At the HSE06 level, a vacancy on the Hf sublattice neighboring interstitial H (V_Hf–H_i) in monoclinic HfO2 (space group P2_1/c, no. 14) shows a metastable transition level above valence band (-1/-2) of 2.03 eV, a metastable transition level below conduction band (-1/-2) of 3.66 eV, a metastable transition level above valence band (-2/-3) of 1.55 eV and a metastable transition level below conduction band (-2/-3) of 4.14 eV.
At the PBE0 level, Ca on Zr's site in monoclinic ZrO2 (space group P21/c) (remark: the host may rearrange around Ca_Zr(0)) shows a metastable transition level above valence band (0/-1) of 2.05 eV.
According to HSE06, a substitutional F impurity at the O site neighboring a substitutional F impurity at the O site (F_O–F_O) in alpha-quartz SiO2 (space group P3_221, no. 154) has a metastable transition level above valence band (-1/-2) of 6.51 eV and a metastable transition level below conduction band (-1/-2) of 1.28 eV.